{"formula": "Rb2UWSb2O12", "sg": "C2/m, #12", "xc": "DFT-HSE06", "calculated band gap E_g [eV]": 3.52}
{"formula": "Cs2NbI2Br4", "sg": "I4/mmm, #139", "xc": "r2SCAN+rVV10 shifted to the HSE06 gap", "calculated absorption onset relative to the band gap [eV]": 0.45, "energy at which direct absorption first reaches 10 per micrometre [eV]": 1.60, "coefficient of direct absorption for 589 nm light [per μm]": 0.00, "ideal solar cell efficiency η (thickness L = 0.5 μm, direct absorption) [%]": 10.6}